trigonal Cd2Se3TeZn2 in P3m1 by HSE06 → calculated E_g (direct) 0.812 eV
trigonal Ba3CdO9Ta2 in P-3m1 by HSE06 → calculated E_g (direct) 5.312 eV